r2SCAN+rVV10 gives Al3 Co2 Ni1 in #123 a unit cell volume of 68.12 Å³ and a number of atoms in the cell of 6. GGA-PBE predicts that zinc blende gallium phosphide has a volume of the conventional unit cell (Z = 4) of 170.4 Å³. r2SCAN+rVV10 gives MgSiTe3 in C2/m a unit cell volume (20 atoms) of 695.2 Å³. PET-OMat-S (machine-learned potential) gives Ge1 Na6 Te1 in #187 a unit cell volume (Z = 1) of 236.7 Å³. SevenNet-0 (machine-learned potential) predicts that Au1 K3 O2 Rb2 Te1 in #115 has a unit cell volume of 291.7 Å³ and a number of formula units Z of 1. r2SCAN+rVV10 gives Ba1 Sb2 Zn1 in #11 a unit cell volume (Z = 2) of 239.8 Å³ and a volume per atom of 29.98 Å³. r2SCAN+rVV10 predicts that alpha-MoO3 in Pnma has a unit cell volume (Z = 4) of 197.8 Å³. GGA-PBEsol gives Mg1 N1 O1 Y1 in #123 a volume of the unit cell (Z = 1) of 50.12 Å³. SevenNet-l3i5 (machine-learned potential) predicts that ordered Ba$_{0.5}$Sr$_{0.5}$HfO$_3$ in #146 has a unit cell volume (hexagonal axes, 30 atoms) of 472.6 Å³. MACE-MPA-0 (machine-learned potential) gives nickel monoaluminide in #166 a unit cell volume (hexagonal axes, Z = 6) of 157.5 Å³. r²SCAN gives B4 Ni1 Y1 in #139 a cell volume V (48 atoms) of 480.0 Å³. r²SCAN predicts that C7 W2 Y5 in #65 has a volume of the unit cell (Z = 2) of 407.7 Å³ and a volume per atom of 14.56 Å³. LAK gives Ga3 N2 P1 in #157 a unit cell volume of 174.4 Å³ and a number of atoms in the cell of 12. vdW-DF2 predicts that ordered Hg$_{0.5}$Zn$_{0.5}$Se in #186 has a unit cell volume (8 atoms) of 242.1 Å³. revTPSS gives molybdenum diiodide in #64 (remark: it relaxed far from the starting structure) a cell volume V of 2842 Å³ and a number of formula units Z of 24. r2SCAN+rVV10 predicts that Bi4 Pd3 Rh2 in #59 has a unit cell volume (Z = 2) of 370.1 Å³. GGA-PBEsol predicts that KSbSe2 in P-1 has a conventional cell volume of 480.8 Å³ and a number of atoms in the cell of 16. r²SCAN predicts that Be1 O2 Zn1 in #33 has a unit cell volume (16 atoms) of 144.0 Å³. r²SCAN predicts that Na1 O3 Pa1 in #204 has a unit cell volume of 592.4 Å³, a number of atoms in the cell of 40 and a volume per atom of 14.81 Å³. HSE gives Na2CrF4 in P21/c a unit-cell volume of 182.6 Å³ and a number of formula units Z of 2. rVV10 gives Nb1 Se8 W3 in #187 a cell volume V of 260.8 Å³ and a number of formula units Z of 1. SevenNet-0 (machine-learned potential) predicts that potassium thioantimonite in #160 has a cell volume (hexagonal axes) of 679.9 Å³, a number of atoms in the cell of 21 and a volume per atom of 32.38 Å³. r²SCAN predicts that B1 Hf2 Ir2 Os4 in #123 has a unit-cell volume (Z = 2) of 261.0 Å³ and a volume per atom of 14.50 Å³. r²SCAN predicts that cubic molybdenum monocarbide in #225 has a conventional cell volume of 83.16 Å³, a number of formula units Z of 4 and a volume per atom of 10.39 Å³.